DFT results

DFT-r2SCAN predicts that yttrium oxytelluride (Y2O2Te) in I4/mmm has a conventional cell volume (10 atoms) of 192.0 Å³ and a volume per atom of 19.20 Å³.
DFT-PBE gives Hf3Ni2Si3 in Cmcm a unit-cell volume of 491.0 Å³, a number of atoms in the cell of 32 and a volume per atom of 15.34 Å³.
mBEEF predicts that Ag2CuAl3 in Cmmm has a volume of the unit cell of 181.7 Å³ and a number of formula units Z of 2.
r2SCAN+U+rVV10 gives PuVCl5 in P21/m a unit cell volume (Z = 2) of 359.7 Å³.
DFT-r2SCAN predicts that Co2Ni in Pnma has a unit cell volume of 128.2 Å³ and a number of atoms in the cell of 12.
DFT-PBE predicts that copper chromium diselenide (CuCrSe2) in R-3m has a cell volume V (hexagonal axes, 12 atoms) of 214.4 Å³.
DFT-PBE predicts that La2Sc2Si3 in P-6m2 has a unit cell volume of 204.6 Å³ and a number of atoms in the cell of 7.
optB86b-vdW predicts that orthorhombic barium chloride in Pnma has a unit-cell volume (12 atoms) of 345.1 Å³.